{"compound": "Mn4Pt5", "space_group": "I4/mmm", "method": "r2SCAN", "unit cell volume [Å³]": 271.8, "number of formula units Z": 2, "volume per atom [Å³]": 15.10}
{"compound": "Ga7InAs8", "space_group": "Pm", "method": "PBEsol", "cell volume V [Å³]": 372.5, "number of formula units Z": 1}
{"compound": "Ta4Pd", "space_group": "I4/m", "method": "PBEsol", "volume of the conventional unit cell [Å³]": 170.9, "number of formula units Z": 2}
{"compound": "TbPtIn", "space_group": "P-62m", "method": "r2SCAN", "volume of the conventional unit cell [Å³]": 195.3, "number of atoms in the cell": 9}
{"compound": "Zn2Co3O8", "space_group": "P6_3mc", "method": "r2SCAN", "cell volume V [Å³]": 253.8, "number of atoms in the cell": 26, "volume per atom [Å³]": 9.760}
{"compound": "chalcopyrite silver indium telluride", "method": "TM", "cell volume V (Z = 4) [Å³]": 530.5, "volume per atom [Å³]": 33.15}
{"compound": "ferric selenite (Fe2(SeO3)3)", "space_group": "P6_3/m", "method": "vdW-DF2", "unit cell volume (Z = 2) [Å³]": 430.6}
{"compound": "Ga2In2N3As", "space_group": "Cm", "method": "PET-OMat-S (machine-learned potential)", "cell volume V (16 atoms) [Å³]": 264.8, "volume per atom [Å³]": 16.55}
{"compound": "YAgTe2", "space_group": "P-3m1", "method": "r²SCAN+rVV10", "unit cell volume [Å³]": 113.4, "number of formula units Z": 1}
{"compound": "Ti2MoCu", "space_group": "Fm-3m", "method": "AM05", "cell volume (Z = 4) [Å³]": 232.1}
{"compound": "BeHgGeS4", "space_group": "I-4", "method": "r2SCAN", "cell volume [Å³]": 294.6, "number of atoms in the cell": 14, "volume per atom [Å³]": 21.04}
{"compound": "dibarium nitride (Ba2N)", "space_group": "R-3m", "method": "PET-MAD-S 1.6 (machine-learned potential)", "cell volume V (hexagonal axes) [Å³]": 307.4, "number of formula units Z": 3}
{"compound": "Ta2W3Mo2", "space_group": "R-3m", "method": "HSE06", "volume of the unit cell (hexagonal axes, Z = 3) [Å³]": 340.0}
{"compound": "Ta4Ti3", "space_group": "P6/mmm", "method": "rVV10", "cell volume V [Å³]": 125.7, "number of formula units Z": 1}
{"compound": "SnSi7", "space_group": "R3", "method": "PBEsol", "conventional cell volume (hexagonal axes) [Å³]": 462.8, "number of atoms in the cell": 24, "volume per atom [Å³]": 19.28}
{"compound": "Mo2HfCN2", "space_group": "P3m1", "method": "PBEsol", "cell volume (6 atoms) [Å³]": 63.17, "volume per atom [Å³]": 10.53}
{"compound": "CdGa4Bi4Se", "space_group": "R3m", "method": "PET-OMat-S (machine-learned potential)", "unit cell volume (hexagonal axes, 30 atoms) [Å³]": 994.4}
{"compound": "Sb4TeSe5", "space_group": "P2_1/c", "method": "r²SCAN+rVV10", "volume of the conventional unit cell [Å³]": 1190, "number of formula units Z": 4}
{"compound": "CuPt", "space_group": "P4/mmm", "method": "r2SCAN", "unit cell volume (2 atoms) [Å³]": 27.02, "volume per atom [Å³]": 13.51}
{"compound": "Sr3Lu2O5Te", "space_group": "P4/mmm", "method": "r2SCAN", "cell volume V (11 atoms) [Å³]": 208.6}
{"compound": "MgCdTe2", "space_group": "R3m", "method": "PBEsol", "unit-cell volume (hexagonal axes) [Å³]": 405.2, "number of formula units Z": 3, "volume per atom [Å³]": 33.77}
{"compound": "Ta5Co", "space_group": "Cmmm", "method": "PET-OMat-S (machine-learned potential)", "cell volume V (Z = 2) [Å³]": 203.6}
{"compound": "C4H12Cl6O4Ta2", "space_group": "P-1", "method": "MACE-MPA-0+D3(BJ) (machine-learned potential)", "conventional cell volume (28 atoms) [Å³]": 395.6}
{"compound": "CuHgTeBr", "space_group": "Pmma", "method": "HSE06+D3", "volume of the conventional unit cell [Å³]": 436.0, "number of atoms in the cell": 16, "volume per atom [Å³]": 27.25}